Calculated properties

Crystal; Space group; Case; Functional; Transition level above valence band (+1/-1) [eV]; Transition level below conduction band (+1/-1) [eV]
BaMg(CO₃)₂ (barium magnesium carbonate); R3̄, #148; interstitial H atom (Hᵢ); HSE06 hybrid DFT; 3.17; 3.08